Simulation summary

## YZrPb (space group P4/nmm)
r2SCAN results
DOS at E_F: 0.60 per eV per atom

## Y2ScPtGa3Ge2 (space group Amm2)
r2SCAN results
DOS at E_F: 0.46 per eV per atom

## Sc4AgInAl2 (space group R-3m)
r2SCAN results
DOS at E_F: 0.74 per eV per atom

## RhPt2B (space group Pmmn)
r2SCAN results
DOS at E_F: 0.61 per eV per atom

## Sc3Rh5Pd2P2 (space group I4/mmm)
r2SCAN results
DOS at E_F: 0.52 per eV per atom

## CaLa3Pt8 (space group R3m)
r2SCAN results
DOS at E_F: 0.52 per eV per atom

## K2ScTe3O12 (space group R-3m)
r2SCAN results
DOS at E_F: 0.30 per eV per atom

## SrAu2In4 (space group Cmmm)
r2SCAN results
DOS at E_F: 0.31 per eV per atom

## Ni4Cu7Zn (space group P-1)
r2SCAN results
DOS at E_F: 0.59 per eV per atom

## Mg2CoGa3 (space group Cmcm)
r2SCAN results
DOS at E_F: 0.35 per eV per atom

## YNi3P2 (space group C2/m)
r2SCAN results
DOS at E_F: 0.50 per eV per atom

## BaNi2Bi2 (space group C2/m)
r2SCAN results
DOS at E_F: 0.73 per eV per atom

## Y6RhZn5 (space group Cmmm)
r2SCAN results
DOS at E_F: 0.64 per eV per atom

## Nb12ZnGa3 (space group Pmmm)
r2SCAN results
DOS at E_F: 1.30 per eV per atom

## ScFe2NiC (space group P4/mmm)
r2SCAN results
DOS at E_F: 0.57 per eV per atom

## Nb9Pt4Ge (space group I4/mcm)
r2SCAN results
DOS at E_F: 0.79 per eV per atom